Computed values

| crystal | space group | method | unit cell volume (Z = 2) [Å³] |
|---|---|---|---|
| AuTe₂I | Pmma | r2SCAN+D4 | 250.2 |